DFT results

We ran r²SCAN on CuGdO2 [P63/mmc] and found that its conventional cell volume (Z = 2) is 128.3 Å³.

We ran r²SCAN on Li7Si2 [P-3m1] and found that its unit-cell volume is 133.2 Å³ and its number of formula units Z is 1.

When wurtzite InSb [P63mc] is calculated with GGA-PBEsol, the volume of the unit cell (Z = 2) is 138.6 Å³.

We ran PET-OMat-S+D3(BJ) (machine-learned potential) on C10F8 [P21/c] and found that its cell volume is 470.6 Å³ and its number of formula units Z is 2.

We ran MACE-MPA-0 (machine-learned potential) on Au3Cu2 [R-3m] and found that its volume of the unit cell (hexagonal axes, Z = 3) is 240.0 Å³.

We ran optB88-vdW on Ni3Sn-type Al3La [P63/mmc] and found that its unit-cell volume (Z = 2) is 179.8 Å³.

We ran rVV10 on TiRe3S4Se4 [P3m1] and found that its cell volume V (Z = 1) is 241.2 Å³.

When ordered Mg0.25Zn0.75S [Amm2] is calculated with optB88-vdW, the cell volume V (16 atoms) is 347.9 Å³ and the volume per atom is 21.74 Å³.

When NaWF6 [Fm-3m] is calculated with r²SCAN, the unit cell volume (Z = 4) is 571.4 Å³.

We ran r²SCAN on Sc6OsO12 [R-3] and found that its unit cell volume (hexagonal axes) is 644.7 Å³ and its number of atoms in the cell is 57.

We ran r2SCAN+rVV10 on C10H17N5O5 [P21] and found that its unit cell volume (74 atoms) is 632.7 Å³.

When SnNi2Sc2 [P4/mbm] is calculated with r²SCAN, the unit-cell volume (Z = 2) is 168.3 Å³.

When YHTeSe [Pm] is calculated with rVV10, the unit-cell volume (8 atoms) is 218.6 Å³.

When rhombohedral NbLiO3 [R3c] is calculated with PET-MAD-S 1.6+D3(BJ) (machine-learned potential), the unit cell volume (hexagonal axes) is 311.0 Å³ and the number of formula units Z is 6.

When PtTe [R-3m] is calculated with GGA-PBE, the volume of the unit cell (hexagonal axes, Z = 6) is 287.2 Å³.

When CdLi3 [Pm-3m] is calculated with MACE-MPA-0 (machine-learned potential), the unit cell volume (Z = 1) is 73.62 Å³.

We ran r²SCAN on Ir8Rh3Ti [P-3m1] and found that its unit cell volume is 169.3 Å³ and its number of formula units Z is 1.

When Sr2CaZn2P4 [C2/m] is calculated with GAM, the cell volume is 402.6 Å³ and the number of formula units Z is 2.

When α-Sn [Fd-3m] is calculated with PBEsol+SOC, the unit-cell volume is 280.8 Å³ and the number of atoms in the cell is 8.

We ran r²SCAN on BiMg3Sc4 [C2/m] and found that its unit cell volume is 375.0 Å³, its number of atoms in the cell is 16 and its volume per atom is 23.44 Å³.

We ran LDA on YLa2Al [P4mm] (remark: doubtful: it relaxed to a cell whose proportions differ from the given one's by over 8%) and found that its cell volume (Z = 1) is 110.2 Å³.

When Pt2NiSe3 [P42/mbc] is calculated with HSE, the unit-cell volume (48 atoms) is 913.9 Å³.

When ZnCu2GeS2Se2 [Fmm2] is calculated with GGA-PBEsol, the cell volume is 631.0 Å³ and the number of atoms in the cell is 32.

We ran r²SCAN on Sr5P2O2 [Cmmm] and found that its volume of the unit cell (Z = 2) is 445.3 Å³.